1. WCoP2 (P6_3/mmc, #194): PBEsol + spin-orbit coupling T_c (μ* = 0.10) 1.6 K, T_c (μ* = 0.16) 0.36 K
2. BaScP2 (Cmme): r2SCAN density 3.68 g/cc, crystal binding energy relative to isolated atoms 4.37 eV atom⁻¹
3. MgPd6Al (P4/mmm, #123): r2SCAN imaginary dielectric function ε_2 (interband only) at 0.5 eV 75, imaginary dielectric function ε_2 (interband only) at 0.75 eV 51, imaginary dielectric function ε_2 (interband only) at 1 eV 27, imaginary dielectric function ε_2 (interband only) at 1.25 eV 19, imaginary dielectric function ε_2 (interband only) at 1.5 eV 21, imaginary dielectric function ε_2 (interband only) at 2 eV 22
4. ZrB (Pnma, #62), fixed TiB cell: LDA density of states within about 0.2 eV of the Fermi energy 0.527 states/eV per atom